Calculations on AlB2-type B2Hf with DFT-LDA yield a DOS within ~0.4 eV of EF of 0.098 states/eV per atom, a G_VRH of 270.4 GPa, a Hill-averaged Young's modulus of 615.2 GPa, an elastic stiffness constant C11 of 652.7 GPa, an elastic stiffness constant C12 of 71.07 GPa and an elastic stiffness constant C13 of 145.7 GPa. Experiment gives it a shear modulus of 228 GPa and a Young's modulus of 500 GPa (298 K).
Calculations on Cu incorporated on the Zn sublattice (Cu_Zn) in RuZn6 intermetallic (space group Fm-3m) (sublattice concentration 1/24) with r²SCAN yield a substitution energy E_sub of -0.02 eV.
With r²SCAN, we obtain for Ni2IrTe4 (nickel iridium telluride) (space group C2/m) a theoretical band gap Eg of 0.00 eV.
With r²SCAN+rVV10, we obtain for C16H18Br2N2NiO2S4 (space group P-1) an effective valence band density of states (300 K) of 2.9e+20 cm⁻³, a VB1–VB2 splitting in the spin channel of the VBM of 0.58 eV and a separation of the valence-band edges of the two spin channels of 0.90 eV.
Calculations on ScCo4Si2 (scandium cobalt silicide) (space group P4_2/mnm) with r²SCAN+SOC yield a spin magnetization of 0.73 T.
Calculations on GdMn2Si2 (gadolinium manganese silicide) (space group I4/mmm) (biaxially strained by +1.6% in the (001) plane) with PBEsol+SOC yield a magnetic moment per atom of 2.07 Bohr magnetons per atom. When unstrained GdMn2Si2 (ThCr2Si2 type, I4/mmm) is measured, the saturation moment per atom is 0.874 μB (powder, 4.2 K, at 20 kOe, Faraday method).
Calculations on CsKTe (cesium potassium telluride) (space group P4_2/mmc) with HSE yield a theoretical minimum direct band gap of 2.580 eV.
Calculations on Ag2Au8Al3 intermetallic (space group Cmmm) with r²SCAN yield an imaginary part of the interband dielectric function at 0.5 eV of 104, an imaginary part of the interband dielectric function at 0.75 eV of 58, an imaginary part of the interband dielectric function at 1 eV of 38, an imaginary part of the interband dielectric function at 1.25 eV of 27, an imaginary part of the interband dielectric function at 1.5 eV of 22 and an imaginary part of the interband dielectric function at 2 eV of 9.4.
With r²SCAN, we obtain for PdPt4Cu4 (space group I4/mmm) (remark: metallic, and in good metals electrons carry most of the heat) a K/μ of 3.22, a longitudinal sound velocity of 4.41 km s⁻¹, a shear wave velocity of 2.07 km s⁻¹, a mean sound velocity vm of 2.33 km s⁻¹, a θ_Debye of 289 K and a κL,min of 0.83 W/m-K.
With r²SCAN, we obtain for ScNb2Mn9 intermetallic (space group C2/m) a logarithmic volume derivative of the magnetic moment of 1.42 and an inverse volume compressibility of 80.1 GPa.
Calculations on Sr3LaSi8 (strontium lanthanum silicide) (space group P-4m2) with r²SCAN yield an EFG tensor eigenvalue Vzz for La of -2.17 ×10²¹ V/m², an asymmetry parameter of the electric field gradient at La of 0.00, an absolute value of the nuclear quadrupole coupling constant of lanthanum of 10.8 MHz and a highest pure quadrupole resonance frequency of lanthanum of 2.32 MHz.
Calculations on YFe8Al4 intermetallic (space group I4/mmm) with r²SCAN yield an average volume per atom of 14.0 Å³/atom.